Simulation summary

We ran r²SCAN on AlPd2Sr (Pmmn) and found that its M_tot is 0.00 μB per formula unit.

We ran GGA-PBE on AlB2-type TiB2 (P6/mmm) and found that its M_tot is 0.00 μB per formula unit.